Calculated properties

Q: What does r2SCAN+rVV10 give for non-crystalline Zn$_{0.54}$Sn$_{0.46}$O$_{1.46}$ (remark: a learned potential made the glass)?
A: The electronic contribution to the dielectric constant is 4.31 and the static dielectric constant is 15.4.

Q: What does r2SCAN meta-GGA give for cubic Mo$_3$Mn$_3$C [Fd$\bar{3}$m]?
A: The C$_{11}$ is 358 GPa, the C$_{12}$ is 94.6 GPa and the C$_{44}$ is 120 GPa.

Task: estimate the MS1 result for tetragonal Ba$_4$SnP [P4/mmm] (in the unit cell of Sr$_4$SnP).
Answer: DOS near E$_F$ (about ±0.2 eV) 0.625 states/eV per atom

Q: What does r2SCAN+U+rVV10 give for the (011) surface of MnMo2F12 [P-1] (ending in F over F and F, from the bulk band edges)?
A: The surface ionization energy is 8.16 eV.

Q: What does r2SCAN+rVV10 give for MoO$_2$ (010) [P2$_1$/c] deposited on Ti$_2$AlN (0001) [P6$_3$/mmc]?
A: The ideal work of separation (W$_{sep}$) is 4.31 J m⁻², the shortest distance across the interface is 1.87 Å and the CPD is 1.36 eV.

Task: estimate the r2SCAN+U result for triclinic Ca$_2$MnTaO$_6$ [P$\bar{1}$].
Answer: shear modulus of elasticity 87.1 GPa, elastic modulus 222 GPa, Poisson's ratio (μ) 0.27, mass per unit volume 5.84 g/cc, hydrostatic bulk modulus 160 GPa and universal anisotropy index A^U 0.24
Measurements on CaMn0.5Ta0.5O3 (alloy, orthorhombic perovskite, Pnma) find a density of 5.811 g/cm³ (X-ray density).

Q: What does r2SCAN meta-GGA give for tetragonal Sc$_2$RhPt$_3$Si$_4$ [P$\bar{4}$m2]?
A: The C$_{11}$ is 234 GPa, the C$_{12}$ is 132 GPa, the C$_{13}$ is 159 GPa, the C$_{33}$ is 258 GPa, the C$_{44}$ is 60.3 GPa and the C$_{66}$ is 94.4 GPa.

Task: estimate the r2SCAN meta-GGA result for orthorhombic PdCu$_5$ [Amm2].
Answer: V$_{zz}$(Pd) -3.92 ×10²¹ V/m², η$_Q$(Pd) 0.34, absolute value of eQV_zz/h at the palladium nucleus 62.6 MHz and maximum palladium nuclear quadrupole resonance (NQR) frequency 18.4 MHz

Task: estimate the DFT (PBEsol) result for tetragonal Cs$_2$NiBr$_5$ [I4mm].
Answer: elastic modulus C$_{44}$ 7.32 GPa, largest atomic spin magnetic moment 0.644 μB, Poisson's ratio (Hill) 0.287, longitudinal sound speed in the polycrystalline material 2.082 km/s, speed of sound (shear waves, polycrystal) 1.139 km/s and θ$_D$ from elastic constants 115.0 K

Task: estimate the r2SCAN+rVV10 result for orthorhombic C$_5$H$_9$LuN$_2$O$_8$ [C222$_1$].
Answer: C$_{11}$ 77.4 GPa, C$_{12}$ 37.6 GPa, C$_{13}$ 33.1 GPa, C$_{22}$ 97.4 GPa, C$_{23}$ 51.0 GPa and C$_{33}$ 51.5 GPa

Task: estimate the r2SCAN meta-GGA result for rhombohedral Ag$_6$IrF$_{12}$ [R$\bar{3}$].
Answer: total DOS at the Fermi energy calculated with SOC 0.38 per eV per atom

Task: estimate the r2SCAN meta-GGA result for WRh2 [Pnma].
Answer: ρλ along the worst axis 19.9 ×10⁻¹⁶ Ω m²

Q: What does r2SCAN meta-GGA give for MgIrPdZn [F-43m]?
A: The bulk modulus B$_0$ is 162 GPa.

Q: What does r2SCAN+U give for CuCdPu2O8 [Cmmm]?
A: The energy above the convex hull is 150 meV/atom and the mass per unit volume is 8.45 g/cc.

Task: estimate the N12 result for PbCd3S3Se [R3m].
Answer: formation energy from the elements -0.46 eV per atom

Q: What does r2SCAN meta-GGA give for the (10$\bar{1}$1) face of trigonal Cu$_2$GaAlO$_4$ [P$\bar{3}$m1] (outermost layer half a layer of Ga, subsurface O)?
A: The directionally averaged tensile surface stress is 0.6 N/m.

Task: estimate the r2SCAN+rVV10 result for orthorhombic LiYNpS$_4$ [Imma].
Answer: Y 4d PDOS per atom integrated over occupied states 1.7, Np 6d PDOS per atom integrated over occupied states 2.3, Np 5f PDOS per atom integrated over occupied states 3.9, normalized first moment of the occupied Np 5f projected density of states about the VBM -0.69 eV, S 3p PDOS per atom integrated over occupied states 4.7 and normalized first moment of the occupied S 3p projected density of states about the VBM -2.00 eV

Q: What does strained cells' levels (r2SCAN, without spin-orbit coupling) give for rhombohedral BiSbTe$_3$ [R3m]?
A: The electron DP constant is 4.1 eV.

Task: estimate the r2SCAN+U result for K5Ti2F12 [P1].
Answer: K 3p PDOS per atom integrated over occupied states 6.0, normalized first moment of the occupied K 3p projected density of states about the VBM -14.21 eV, Ti 3d PDOS per atom integrated over occupied states 1.8, normalized first moment of the occupied Ti 3d projected density of states about the VBM -5.83 eV, F 2p PDOS per atom integrated over occupied states 5.6 and normalized first moment of the occupied F 2p projected density of states about the VBM -6.00 eV

Q: What does HSE06 with spin–orbit coupling give for p-type carriers in tetragonal CaCuTeF [P4/nmm]?
A: The maximum S²σ/τ at 300 K is 13 ×10¹⁰ W/(m K² s), the maximum S²σ/τ at 600 K is 35 ×10¹⁰ W/(m K² s) and the maximum S²σ/τ at 900 K is 57 ×10¹⁰ W/(m K² s).

Q: What does r2SCAN+rVV10 give for orthorhombic BaLaCuSe$_2$S [Cmcm]?
A: The shear modulus of elasticity is 28.8 GPa, the elastic modulus is 73.0 GPa, the Poisson's ratio (μ) is 0.27, the mass per unit volume is 5.59 g/cc, the hydrostatic bulk modulus is 51.8 GPa and the universal anisotropy index A^U is 0.43.

Q: What does r2SCAN meta-GGA give for orthorhombic LaNiGa [Pnma]?
A: The absorption cross section per unit volume of a small sphere in water from 400 to 700 nm is 14 μm²/μm³ and the absorption cross section per unit volume of a small sphere in water from 700 to 1350 nm is 5.8 μm²/μm³.

Q: What does r2SCAN meta-GGA give for tetragonal ScCo$_2$Al$_5$ [I4/mmm] (remark: doubtful: it includes the strain energy of another functional's geometry)?
A: The formation energy from the elements is -0.47 eV per atom.

Q: What does r2SCAN+rVV10 with HSE06 band edges give for Fm-3m ScAs(100) on P42/mnm GeO2(100) (remark: this method failed a lab check: a barrier's change between two metals on one substrate)?
A: The Φ$_{Bn}$ is 0.676 eV and the Φ$_{Bp}$ is 3.07 eV.

Task: estimate the r2SCAN meta-GGA result for Y4RhIn12 [Im-3m].
Answer: real part of the relative permittivity at 633 nm -4.1 and absorptive part ε$_2$ of the complex permittivity for 633 nm light 26

Task: estimate the HSE06 hybrid DFT result for hexagonal indium monoselenide [P6$_3$/mmc].
Answer: calculated E$_g$ (1L) 2.44 eV

Task: estimate the r2SCAN+rVV10 result for non-crystalline As$_{0.13}$Sb$_{0.17}$Te$_{0.7}$ (remark: a learned potential made the glass).
Answer: dens. 5.74 g/cc

Q: What does WC give for K3NaCl4 [Cmmm]?
A: The m$_h$* (harmonic average over directions) is 1.567 m_0.

Q: What does r2SCAN+rVV10 give for rhombohedral C$_{12}$H$_{24}$N$_3$O$_{12}$Sm [R3]?
A: The m$_h$* (ab plane) is 29 m_0 and the m$_h$* (∥ c) is 7.9 m_0.

Q: What does LDA+U give for trigonal CaRuNiO$_6$ [P312] (in the unit cell of BaRuNiO$_6$)?
A: The DOS near E$_F$ (about ±0.2 eV) is 0.465 states/eV per atom, the electron spin polarization in an energy window around E$_F$ is 62.64 % and the largest atomic spin magnetic moment is 0.983 μB.

Q: What does r2SCAN+rVV10 shifted to the HSE06 gap give for tetragonal CsNaMg$_2$As$_2$ [P4mm]?
A: The calculated E$_{onset}$ − E$_g$ is 0.12 eV, the absorption threshold for vertical transitions at α = 10 μm⁻¹ is 2.43 eV, the direct contribution to the absorption coefficient at 589 nm is 5.2 per μm and the ideal solar cell efficiency η (thickness L = 0.5 μm, direct absorption) is 27.6 %.

Task: estimate the r2SCAN+U result for monoclinic Fe$_3$Al$_5$O$_{12}$ [C2/m].
Answer: Fe 3d PDOS per atom integrated over occupied states 5.7, normalized first moment of the occupied Fe 3d projected density of states about the VBM -5.55 eV, Al 3p PDOS per atom integrated over occupied states 0.6, normalized first moment of the occupied Al 3p projected density of states about the VBM -4.30 eV, O 2p PDOS per atom integrated over occupied states 5.2 and normalized first moment of the occupied O 2p projected density of states about the VBM -3.13 eV